According to r2SCAN, LaZr2Pt2 in I4/mmm, No. 139 has a unscreened plasma energy of free electrons of 4.43 eV, a least unscreened plasma energy over polarisations of 4.06 eV, a lowest plasmon of 12.69 eV, a sunlight absorbed by an opaque piece of 45 %, a daylight through a 10 nm film of 25 % and a width of hyperbolic range of 0.00 eV.